Simulation summary

C31H32BrN3O3 (P1) was studied in r2SCAN+rVV10, where its mean electron effective mass equals 23.00 electron masses. Within r2SCAN, Sr4Cu2WMoO12 (P4/m) is found to have a mean electron effective mass of 1.50 electron masses. Ti<sub>2</sub>Sr<sub>2</sub>SbAsOF<sub>2</sub> (I4mm, no. 107) was studied in r2SCAN, where its mean electron effective mass equals 0.60 electron masses. AgLa<sub>5</sub>S<sub>8</sub> (I-4, no. 82) was studied in r2SCAN, where its mean electron effective mass equals 0.81 electron masses. Mg<sub>4</sub>Se<sub>3</sub>S (Pm-3m, no. 221) was studied in r2SCAN, where its mean electron effective mass equals 0.33 electron masses. Nb<sub>4</sub>SiSe<sub>8</sub> (R3m, no. 160) was studied in r2SCAN, where its mean electron effective mass equals 0.97 electron masses. Within r2SCAN, Cs<sub>2</sub>SO<sub>3</sub> (P-3m1, no. 164) is found to have a mean electron effective mass of 1.40 electron masses. Within r2SCAN, MgCd3(SeO3)4 (P-1) is found to have a mean electron effective mass of 1.90 electron masses. CsNaHgS2 (Cmme) was studied in r2SCAN+rVV10, where its mean electron effective mass equals 0.51 electron masses. ZnFr<sub>2</sub>H<sub>4</sub> (I4/mmm, no. 139) was studied in r2SCAN, where its mean electron effective mass equals 0.33 electron masses. Na6CdCl8 (Fm-3m) was studied in r2SCAN, where its mean electron effective mass equals 0.53 electron masses. Within LDA, MgZnCdSnSe4 (I-4) is found to have a mean electron effective mass of 0.53 electron masses.